First-principles data

TaVSi6C8 (Pm), +3% [100] uniaxial strain / r2SCAN / optical reflectivity at a wavelength of 589 nm 29.73 % / real refractive index (589 nm) 3.321 / optical extinction coefficient at a wavelength of 589 nm 0.483 / real refractive index (193 nm) 2.947 / optical extinction coefficient at a wavelength of 193 nm 1.552
V2Ag5 (I4/mmm) / PBEsol / optical reflectivity at a wavelength of 589 nm 66.20 % / real refractive index (589 nm) 2.243 / optical extinction coefficient at a wavelength of 589 nm 4.003 / real refractive index (193 nm) 1.024 / optical extinction coefficient at a wavelength of 193 nm 1.604